First-principles data

With r2SCAN+U+rVV10, we obtain for SrFeO(BO3) (Pnma) a mass per unit volume of 4.41 g/cm³.
With r2SCAN+DMFT at 600 K with a fixed double counting, we obtain for Be3Co4V (P4/mmm) a resistivity change with the assumed scattering rate scaled by 0.1 of 88 %.